Simulation summary

- PtSnF$_6$ [C2/m], evaluated at temperature T = 300 K: r2SCAN+rVV10 frequency below which heat is carried (50%) 41 cm-1, frequency below which heat is carried (90%) 178 cm-1
- CsInSnCl$_6$ [P312]: r2SCAN+rVV10 electrons per atom (filled shells, Cs 5p) 6.0, band centre from the valence band top (filled shells, Cs 5p) -7.03 eV, electrons per atom (filled shells, In 5s) 0.8, band centre from the valence band top (filled shells, In 5s) -7.03 eV, electrons per atom (filled shells, In 5p) 1.4, electrons per atom (filled shells, Sn 5s) 2.0
- Ce$_3$Ni$_{13}$B$_2$ [P6/mmm]: DFT (r2SCAN) field gradient Vzz (B) -0.53 ×10²¹ V/m², field gradient's asymmetry (B) 0.00, quadrupole coupling size (B) 0.524 MHz, highest NQR line (B) 0.262 MHz
- orthorhombic lanthanum yttriate, +2.4% biaxial strain in (001), no Poisson relaxation: DFT-PBEsol lowest optical phonon at the zone centre (negative if imaginary) 64.20 cm⁻¹, mean electronic relative permittivity 4.620, long-wavelength refractive index (mean over directions) 2.149
- hexagonal gallium(III) nitride, complex of a Cd atom occupying a Ga lattice site and an interstitial F atom: hybrid DFT (HSE06) (remark: Cd_Ga–F_i(+1) can rearrange into a lower defect; Cd_Ga–F_i can rearrange into a lower defect; F_i can rearrange into a lower defect) binding energy (positive if they attract) (Cd_Ga(0) + F_i(+1) → Cd_Ga–F_i(+1)) 0.30 eV
- C$_{11}$H$_{14}$BrKN$_4$O$_2$Pt [C2/m]: r2SCAN+rVV10 mean Bader basin volume (Br) 46.0 Å³
- FrGdZnTe$_3$ [Cmcm]: r2SCAN+rVV10 net moment 0.0 μB per atom
- ZrZn$_{11}$Al [C2/m]: DFT (r2SCAN) reflectance (450 nm) 67 %, reflectance (550 nm) 62 %, reflectance (633 nm) 60 %, reflectance (650 nm) 59 %
- Ir$_2$WTe$_6$ [P$\bar{1}$]: r2SCAN+rVV10 energy of formation -0.2 eV per atom
- stibiocolumbite (NbSbO$_4$): r2SCANh, of the electrons alone, at long wavelengths birefringence 0.032, refractive index 2.295 [experiment: refractive index = 2.3977 (stibiocolumbite, single crystal, at 589 nm, least principal value)]
- TiCuZn6 [Amm2]: DFT (r2SCAN) volume 14 Å³ per atom
- RuIn$_3$ [P4$_2$/mnm], Ge atom occupying an In lattice site, crystallographic site 4c, frac. coords. [0, 0.5, 0]: DD-RSH-CAM (remark: further charges may be stable) transition level above valence band (+1/0) 0.37 eV, transition level below conduction band (+1/0) 0.00 eV